Computed values

## monoclinic Au₂ZnAgPd₄In₄ in #8
DFT (r2SCAN) results
remark: doubtful: the cell and its end members may not have kept one structure
mixing energy relative to AuAgPd₂In₂ and AuZnPd₂In₂ in the P3m1 structure: -1.138 meV atom⁻¹